DFT results

crystal & space group & method & result \\
\hline
Zr2Pd4HgAu & Cmmm & PET-OMAD-S (machine-learned potential) & volume of the conventional unit cell 266.6 Å³; number of atoms in the cell 16; volume per atom 16.66 Å³ \\
Ta4Pt4Si3Ge & Pm & HSE06 & cell volume 182.8 Å³; number of formula units Z 1 \\
BaSnP2S6 & P2_1 & r2SCAN+rVV10 & volume of the conventional unit cell (20 atoms) 490.2 Å³; volume per atom 24.51 Å³ \\
Ir3InB & R-3m & r2SCAN & unit cell volume (hexagonal axes, Z = 6) 435.7 Å³; volume per atom 14.52 Å³ \\